{"compound": "antimony(III) fluoride", "space_group": "P6_3/mmc", "method": "PBEsol", "onset of the high-absorption region (α ≥ 10/μm) [eV]": 4.255, "spectral reflectance at 589 nm [%]": 14.87, "index of refraction at 589 nm": 2.255, "extinction coefficient at 589 nm": 0.000, "extinction coefficient at 193 nm": 2.114, "expt.": "SbF3 (Ama2): refractive index 1.574 (at 589 nm, least principal value)"}
{"compound": "monoclinic indium orthotantalate", "method": "r²SCAN", "onset of the high-absorption region (α ≥ 10/μm) [eV]": 4.702, "spectral reflectance at 589 nm [%]": 13.91, "index of refraction at 589 nm": 2.189, "extinction coefficient at 589 nm": 0.000, "index of refraction at 193 nm": 2.254}
{"compound": "SnZnGe2O6", "space_group": "R3", "method": "HSE06", "onset of the high-absorption region (α ≥ 10/μm) [eV]": 4.332, "spectral reflectance at 589 nm [%]": 10.55, "index of refraction at 589 nm": 1.962, "extinction coefficient at 589 nm": 0.000, "index of refraction at 193 nm": 2.076, "extinction coefficient at 193 nm": 0.610}
{"compound": "PtGe2O4", "space_group": "P2_1/c", "method": "HSE06", "onset of the high-absorption region (α ≥ 10/μm) [eV]": 2.883, "spectral reflectance at 589 nm [%]": 22.06, "index of refraction at 589 nm": 2.753, "extinction coefficient at 589 nm": 0.208, "index of refraction at 193 nm": 2.482, "extinction coefficient at 193 nm": 1.062}